First-principles data

Compound; Symmetry; System; Theory; Remark; Result
cadmium(II) selenide; R3m; -; HSE06 + spin-orbit coupling; -; undoped Seebeck coefficient at 900 K -615 μV K⁻¹
ZnBa2Sb2(010); Ibam; -; r2SCAN+rVV10; -; surface energy 0.42 J/m2
AgC3O5N5; P2_1/c; -; DFT (r2SCAN); -; "average partial charge on silver by Bader partitioning 0.81 e; average partial charge on carbon by Bader partitioning 0.88 e; average partial charge on oxygen by Bader partitioning -0.48 e; average partial charge on nitrogen by Bader partitioning -0.21 e"
MoCrF6(01-12); R-3; F termination above 2 F; r2SCAN+U; -; "offset of occupied surface levels above the VB edge 0.17 eV; mean of the two principal surface stresses (tension positive) 0.4 N/m"
Cd3Se2S; Cc; point defect N_S, in the growth that favours it most; r2SCAN+rVV10 with HSE06 band edges; -; "formation energy at the VBM for charge state +3 3.55 eV; formation energy at the VBM for charge state +2 3.44 eV; formation energy at the VBM for charge state 0 3.53 eV; formation energy at the VBM for charge state -1 3.73 eV"
Pd6La2B; R-3m; -; DFT (r2SCAN); -; density of states at the Fermi energy 0.26 per eV per atom
Pt2Ta; Immm; -; BEEF-vdW; -; enthalpy of formation -0.71 eV/atom
SiGe (001) with a Be5Au overlayer; -; -; DFT (r2SCAN); -; γ_int 1.19 J/m2
SrNi2P2O8(001); P-1; Sr termination above 2 O, from the bulk band edges; r2SCAN+U; -; surface ionization energy 4.80 eV
C24H34N4O6; P-1; -; r2SCAN+rVV10; -; "avg. Bader vol. (C) 8.4 Å³; avg. Bader vol. (H) 5.6 Å³; avg. Bader vol. (O) 17.4 Å³; avg. Bader vol. (N) 13.8 Å³"
PtCr3N; P-4m2; -; DFT (r2SCAN); metallic, and in good metals electrons carry most of the heat; "B/G 1.76; longitudinal sound velocity vL 5.45 km/s; S-wave velocity VS 3.10 km/s; vm 3.44 km/s; Debye temperature 443 K; amorphous limit of the lattice thermal conductivity 1.2 W/mK"
Ag2CdGeTe2Se2; Fmm2; -; r2SCAN+rVV10; -; "avg. Bader vol. (Ag) 24.2 Å³; avg. Bader vol. (Cd) 23.7 Å³; avg. Bader vol. (Ge) 18.6 Å³; avg. Bader vol. (Te) 38.4 Å³; avg. Bader vol. (Se) 31.2 Å³"
Zn3RhSc4; P4/mmm; -; DFT (r2SCAN); -; "reflectance at a wavelength of 450 nm 42 %; reflectance at a wavelength of 550 nm 45 %; reflectance at a wavelength of 633 nm 50 %; reflectance at a wavelength of 650 nm 52 %"
RuAg; P4/mmm; -; DFT (PBEsol); -; "density 11.61 g/cm3; average nearest-neighbor distance ⟨dNN⟩ 2.616 Å; a 2.616 Å; lattice parameter c 4.365 Å; mean Ru-site bond distance (CN = 12) 2.780 Å"
InNa2O2F; Pmmn; -; DFT (r2SCAN); -; "n-type DOS effective mass 0.47 m₀; 300 K effective density of conduction-band states NC 8e+18 cm^-3; energy separation to the next conduction band 2.30 eV; effective mass of holes 1.4 m₀; density-of-states mass md* for holes 4.9 m₀; valence band effective density of states Nv at room temperature 2.8e+20 cm^-3"
GdYO3; Pnma; -; DFT (r2SCAN); -; "B/G 2.34; longitudinal sound velocity vL 5.83 km/s; S-wave velocity VS 3.04 km/s; vm 3.40 km/s; Debye temperature 416 K; amorphous limit of the lattice thermal conductivity 1.1 W/mK"